First-principles data

amorphous In67Ga17Al16 oxide / r²SCAN+rVV10 (remark: a learned potential made the glass) / isochoric specific heat capacity from harmonic phonons at 500 K 0.477 J/g·K / isochoric specific heat capacity from harmonic phonons at 600 K 0.492 J/g·K
amorphous silicon magnesium oxynitride (Mg/(Si+Mg) = 0.47, N/(N+O) = 0.43) / r²SCAN+rVV10 (remark: a learned potential made the glass) / isochoric specific heat capacity from harmonic phonons at 500 K 1.02 J/g·K / isochoric specific heat capacity from harmonic phonons at 600 K 1.07 J/g·K
amorphous hafnium aluminum lanthanum oxynitride (Al/(Hf+Al+La) = 0.18, La/(Hf+Al+La) = 0.06, N/(N+O) = 0.24) / r²SCAN+rVV10 (remark: a learned potential made the glass) / isochoric specific heat capacity from harmonic phonons at 100 K 0.119 J/g·K / isochoric specific heat capacity from harmonic phonons at 150 K 0.177 J/g·K / isochoric specific heat capacity from harmonic phonons at 200 K 0.223 J/g·K / isochoric specific heat capacity from harmonic phonons at 250 K 0.258 J/g·K / isochoric specific heat capacity from harmonic phonons at 300 K 0.285 J/g·K / isochoric specific heat capacity from harmonic phonons at 400 K 0.319 J/g·K
amorphous Hf53Al39Nb8 oxide / r²SCAN+rVV10 (remark: a learned potential made the glass) / isochoric specific heat capacity from harmonic phonons at 500 K 0.434 J/g·K / isochoric specific heat capacity from harmonic phonons at 600 K 0.452 J/g·K
amorphous Sb32As28S40 / r²SCAN+rVV10 (remark: a learned potential made the glass) / isochoric specific heat capacity from harmonic phonons at 100 K 0.221 J/g·K / isochoric specific heat capacity from harmonic phonons at 150 K 0.272 J/g·K / isochoric specific heat capacity from harmonic phonons at 200 K 0.298 J/g·K / isochoric specific heat capacity from harmonic phonons at 250 K 0.312 J/g·K / isochoric specific heat capacity from harmonic phonons at 300 K 0.321 J/g·K / isochoric specific heat capacity from harmonic phonons at 400 K 0.330 J/g·K
a-As0.29S0.71 / r²SCAN+rVV10 (remark: a learned potential made the glass) / isochoric specific heat capacity from harmonic phonons at 500 K 0.537 J/g·K / isochoric specific heat capacity from harmonic phonons at 600 K 0.543 J/g·K
a-C-Si-H (31 at.% Si and 26 at.% H, balance C, ρ = 1.889 g/cm³) / r²SCAN+rVV10 (remark: a learned potential made the glass) / isochoric specific heat capacity from harmonic phonons at 100 K 0.192 J/g·K / isochoric specific heat capacity from harmonic phonons at 150 K 0.371 J/g·K / isochoric specific heat capacity from harmonic phonons at 200 K 0.550 J/g·K / isochoric specific heat capacity from harmonic phonons at 250 K 0.714 J/g·K / isochoric specific heat capacity from harmonic phonons at 300 K 0.857 J/g·K / isochoric specific heat capacity from harmonic phonons at 400 K 1.07 J/g·K
Co0.51Fe0.17B0.32 amorphous alloy / r2SCAN (remark: a learned potential made the glass) / isochoric specific heat capacity from harmonic phonons at 100 K 0.224 J/g·K / isochoric specific heat capacity from harmonic phonons at 150 K 0.329 J/g·K / isochoric specific heat capacity from harmonic phonons at 200 K 0.398 J/g·K / isochoric specific heat capacity from harmonic phonons at 250 K 0.445 J/g·K / isochoric specific heat capacity from harmonic phonons at 300 K 0.477 J/g·K / isochoric specific heat capacity from harmonic phonons at 400 K 0.516 J/g·K
Mo0.55Ni0.17Ti0.17Co0.11 amorphous alloy / r2SCAN (remark: a learned potential made the glass; some cells are partly ordered) / isochoric specific heat capacity from harmonic phonons at 100 K 0.194 J/g·K / isochoric specific heat capacity from harmonic phonons at 150 K 0.251 J/g·K / isochoric specific heat capacity from harmonic phonons at 200 K 0.279 J/g·K / isochoric specific heat capacity from harmonic phonons at 250 K 0.293 J/g·K / isochoric specific heat capacity from harmonic phonons at 300 K 0.302 J/g·K / isochoric specific heat capacity from harmonic phonons at 400 K 0.310 J/g·K
a-Sb0.53Se0.47 / r²SCAN+rVV10 (remark: a learned potential made the glass) / isochoric specific heat capacity from harmonic phonons at 500 K 0.243 J/g·K / isochoric specific heat capacity from harmonic phonons at 600 K 0.243 J/g·K
amorphous Co80Ta20 / r2SCAN (remark: a learned potential made the glass) / isochoric specific heat capacity from harmonic phonons at 500 K 0.292 J/g·K / isochoric specific heat capacity from harmonic phonons at 600 K 0.294 J/g·K
a-Ga0.76Zn0.24O1.38 / r²SCAN+rVV10 (remark: a learned potential made the glass) / isochoric specific heat capacity from harmonic phonons at 500 K 0.581 J/g·K / isochoric specific heat capacity from harmonic phonons at 600 K 0.601 J/g·K
amorphous silicon calcium oxynitride (Ca/(Si+Ca) = 0.2, N/(N+O) = 0.44) / r²SCAN+rVV10 (remark: a learned potential made the glass) / isochoric specific heat capacity from harmonic phonons at 500 K 0.932 J/g·K / isochoric specific heat capacity from harmonic phonons at 600 K 0.991 J/g·K
amorphous Si55B23Al22 oxynitride with 50% N / r²SCAN+rVV10 (remark: a learned potential made the glass) / isochoric specific heat capacity from harmonic phonons at 500 K 1.02 J/g·K / isochoric specific heat capacity from harmonic phonons at 600 K 1.10 J/g·K
a-B0.68Y0.32O1.5 / r²SCAN+rVV10 (remark: a learned potential made the glass) / isochoric specific heat capacity from harmonic phonons at 500 K 0.801 J/g·K / isochoric specific heat capacity from harmonic phonons at 600 K 0.855 J/g·K
amorphous Sn39Ga37In24 oxide / r²SCAN+rVV10 (remark: a learned potential made the glass) / isochoric specific heat capacity from harmonic phonons at 500 K 0.473 J/g·K / isochoric specific heat capacity from harmonic phonons at 600 K 0.489 J/g·K
Co0.63Nb0.13B0.24 amorphous alloy / r2SCAN (remark: a learned potential made the glass) / isochoric specific heat capacity from harmonic phonons at 100 K 0.208 J/g·K / isochoric specific heat capacity from harmonic phonons at 150 K 0.296 J/g·K / isochoric specific heat capacity from harmonic phonons at 200 K 0.350 J/g·K / isochoric specific heat capacity from harmonic phonons at 250 K 0.385 J/g·K / isochoric specific heat capacity from harmonic phonons at 300 K 0.409 J/g·K / isochoric specific heat capacity from harmonic phonons at 400 K 0.436 J/g·K
a-Nb0.38Ti0.28W0.18Zr0.16O2.37 / r²SCAN+rVV10 (remark: a learned potential made the glass) / isochoric specific heat capacity from harmonic phonons at 100 K 0.190 J/g·K / isochoric specific heat capacity from harmonic phonons at 150 K 0.287 J/g·K / isochoric specific heat capacity from harmonic phonons at 200 K 0.361 J/g·K / isochoric specific heat capacity from harmonic phonons at 250 K 0.417 J/g·K / isochoric specific heat capacity from harmonic phonons at 300 K 0.460 J/g·K / isochoric specific heat capacity from harmonic phonons at 400 K 0.516 J/g·K
amorphous silicon aluminum oxynitride (Al/(Si+Al) = 0.39, N/(N+O) = 0.26) / r²SCAN+rVV10 (remark: a learned potential made the glass) / isochoric specific heat capacity from harmonic phonons at 100 K 0.220 J/g·K / isochoric specific heat capacity from harmonic phonons at 150 K 0.382 J/g·K / isochoric specific heat capacity from harmonic phonons at 200 K 0.523 J/g·K / isochoric specific heat capacity from harmonic phonons at 250 K 0.643 J/g·K / isochoric specific heat capacity from harmonic phonons at 300 K 0.742 J/g·K / isochoric specific heat capacity from harmonic phonons at 400 K 0.888 J/g·K
amorphous Sb39Se40Te21 / r²SCAN+rVV10 (remark: a learned potential made the glass) / isochoric specific heat capacity from harmonic phonons at 500 K 0.233 J/g·K / isochoric specific heat capacity from harmonic phonons at 600 K 0.234 J/g·K
a-La2O3–Nb2O5–B2O3–SiO2–MgO (6.6 mol% La2O3, 3.5 mol% Nb2O5, 19.4 mol% B2O3, 8.1 mol% SiO2, 62.4 mol% MgO) / r²SCAN+rVV10 (remark: a learned potential made the glass) / isochoric specific heat capacity from harmonic phonons at 500 K 0.838 J/g·K / isochoric specific heat capacity from harmonic phonons at 600 K 0.882 J/g·K
a-Hf0.5Ti0.33W0.17O2.17 / r²SCAN+rVV10 (remark: a learned potential made the glass) / isochoric specific heat capacity from harmonic phonons at 100 K 0.140 J/g·K / isochoric specific heat capacity from harmonic phonons at 150 K 0.210 J/g·K / isochoric specific heat capacity from harmonic phonons at 200 K 0.266 J/g·K / isochoric specific heat capacity from harmonic phonons at 250 K 0.308 J/g·K / isochoric specific heat capacity from harmonic phonons at 300 K 0.340 J/g·K / isochoric specific heat capacity from harmonic phonons at 400 K 0.382 J/g·K
amorphous Ca36B35Al29 oxide / r²SCAN+rVV10 (remark: a learned potential made the glass) / isochoric specific heat capacity from harmonic phonons at 100 K 0.310 J/g·K / isochoric specific heat capacity from harmonic phonons at 150 K 0.473 J/g·K / isochoric specific heat capacity from harmonic phonons at 200 K 0.602 J/g·K / isochoric specific heat capacity from harmonic phonons at 250 K 0.705 J/g·K / isochoric specific heat capacity from harmonic phonons at 300 K 0.789 J/g·K / isochoric specific heat capacity from harmonic phonons at 400 K 0.912 J/g·K
amorphous Al52Si35Hf13 oxide / r²SCAN+rVV10 (remark: a learned potential made the glass) / isochoric specific heat capacity from harmonic phonons at 100 K 0.197 J/g·K / isochoric specific heat capacity from harmonic phonons at 150 K 0.320 J/g·K / isochoric specific heat capacity from harmonic phonons at 200 K 0.425 J/g·K / isochoric specific heat capacity from harmonic phonons at 250 K 0.511 J/g·K / isochoric specific heat capacity from harmonic phonons at 300 K 0.581 J/g·K / isochoric specific heat capacity from harmonic phonons at 400 K 0.682 J/g·K